DFT results

amorphous SiO$_2$-B$_2$O$_3$-Li$_2$O (molar ratio 58.2:24.1:17.7)
functional: r2SCAN+rVV10
remark: a learned potential made the glass
longitudinal speed of sound: 5.35 km/s
transverse speed of sound: 3.19 km/s